Computed values

crystal  symmetry  method  remark  result
delta-TaN  Fm-3m  CHGNet 0.3.0 (machine-learned potential)  -  unit cell volume (8 atoms) 86.75 Å³; volume per atom 10.84 Å³
Cs3LuBrCl5  P1  HSE06  -  unit cell volume (10 atoms) 396.6 Å³
YPdZn2  Cmcm  r2SCAN  -  unit cell volume 290.2 Å³; number of formula units Z 4
LiMg4Sb3  R-3m  r2SCAN  -  unit cell volume (hexagonal axes, 24 atoms) 644.6 Å³; volume per atom 26.86 Å³
LiLu  Pm-3m  r2SCAN  -  unit cell volume (Z = 1) 47.62 Å³
BaMoAgP3  Pm  r2SCAN  -  unit cell volume 1600 Å³; number of atoms in the cell 72
YBiH2  P63/mmc  r2SCAN  -  unit cell volume (8 atoms) 135.0 Å³
CsI2Cl5  P21/m  r2SCAN+rVV10  -  unit cell volume 521.0 Å³; number of atoms in the cell 16
PbCdBr4  I41/a  r2SCAN+rVV10  -  unit cell volume (24 atoms) 749.0 Å³; volume per atom 31.21 Å³
AgBC4As4  P-43m  r2SCAN  -  unit cell volume (Z = 1) 306.6 Å³
TaNbC  P3m1  revTPSS  -  unit cell volume (3 atoms) 41.40 Å³
Nb5B12  P6/mmm  PBE  -  unit cell volume (Z = 1) 162.4 Å³
Pb2CuIn  P4/mmm  PBEsol  -  unit cell volume 96.05 Å³; number of atoms in the cell 4; volume per atom 24.01 Å³
IrCo2Ni2Si10  R3m  GFN1-xTB (tight binding)  doubtful: it relaxed to a cell whose proportions differ from the given one's by over 8%  unit cell volume (hexagonal axes, Z = 3) 686.4 Å³
Ba2MnSbO6  Fm-3m  PBE  -  unit cell volume 543.2 Å³; number of formula units Z 4
cesium pentafluoroaluminate (Cs2AlF5)  P4/mmm  r2SCAN  -  unit cell volume (8 atoms) 166.7 Å³
Ti3GaAl2  Cmmm  LDA  -  unit cell volume 181.0 Å³; number of atoms in the cell 12
Cd2AsF  P-6m2  AM05  -  unit cell volume 90.04 Å³; number of formula units Z 1
MgCrVO4  Imma  r2SCAN+U  -  unit cell volume (28 atoms) 295.1 Å³; volume per atom 10.54 Å³
LiCdPTe4  I-4  HSE06  -  unit cell volume 480.6 Å³; number of atoms in the cell 14
cesium chromate (Cs2CrO4)  Pnma  PBE0  -  unit cell volume (Z = 4) 614.0 Å³
Ce2PdIn8  P4/mmm  PET-OMat-S (machine-learned potential)  -  unit cell volume (11 atoms) 276.6 Å³; volume per atom 25.14 Å³
Ir8Si  I4/mmm  HSE06  -  unit cell volume (Z = 2) 250.0 Å³
ordered Sr0.2Ca0.8O  C2/m  rigid-ion Morse (force field)  -  unit cell volume 284.7 Å³; number of atoms in the cell 20